{"compound": "Na₂OsF₇", "space_group": "Fd3̄m, cubic", "method": "r²SCAN", "lead of parallel spins over the best other order [meV per magnetic atom]": -6}
{"compound": "MgMn₃Al₂Ge₂", "space_group": "P4̄m2, tetragonal", "method": "r²SCAN", "lead of parallel spins over the best other order [meV per magnetic atom]": -41}